{"compound": "hexagonal indium niobium oxide In3Nb4O8", "space_group": "#187", "method": "r2SCAN+rVV10", "volume per atom [Å³ per atom]": 14}
{"compound": "rhombohedral Fe-Rh compound Fe4Rh", "space_group": "#166", "method": "DFT-r2SCAN", "first-neighbor distance r(Fe–Fe) [angstrom]": 2.48, "first-neighbor distance r(Fe–Rh) [angstrom]": 2.53}
{"compound": "hexagonal Y-V-Bi compound Y6VBi2", "space_group": "#189", "method": "r2SCAN+rVV10", "Bi NQCC (absolute value) [MHz]": 6.22, "highest NQR transition frequency for Bi [MHz]": 1.04}
{"compound": "tetragonal NbGeP", "space_group": "#129", "method": "WC", "DOS near EF (about ±0.2 eV) [states/eV per atom]": 0.288}
{"compound": "orthorhombic MgV3Si2O8", "space_group": "#63", "method": "r2SCAN+U", "volume per atom [Å³ per atom]": 10}
{"compound": "hexagonal hafnium iron germanide HfFe3Ge2", "space_group": "#194", "method": "DFT-r2SCAN", "bandwidth of hyperbolic dispersion [eV]": 0.00, "mean imaginary part of the interband dielectric function from 800 to 2500 nm": 39}
{"compound": "LiMg3Rh2", "space_group": "P-3m1", "method": "DFT-r2SCAN", "ħω_p [eV]": 4.26, "Fermi-surface rms average of vF [×10⁵ m/s]": 5.73, "ρλ [×10⁻¹⁶ Ω m²]": 16.5, "lowest free-carrier plasma energy [eV]": 4.02, "maximum plasma frequency [eV]": 4.37, "figure of merit ρλ along the optimal transport axis [×10⁻¹⁶ Ω m²]": 16.0}
{"compound": "monoclinic aluminum zirconium carbide Al4Zr2C5", "space_group": "#12", "system": "Cu_{Al} defect (site 2 of 2), 1 in 12", "method": "r2SCAN+rVV10", "ΔE_sub [eV]": 3.1}